Q: What does DFT (r2SCAN) give for Cu₄Au₃ (Immm)?
A: The E_above_hull is 4 meV/atom, the energy of cohesion is 3.74 eV per atom, the electronic DOS g(EF) is 0.28 per eV per atom, the γ_band is 4.55 mJ/(mol K²), the volumetric mass density is 14.2 g/cm3 and the heat of formation with spin-orbit effects included is -0.060 eV per atom.

Q: What does PBEsol+DMFT give for W₂IrNi (P4/mmm)?
A: The linear specific heat coefficient γ is 9.056 mJ/(mol K²).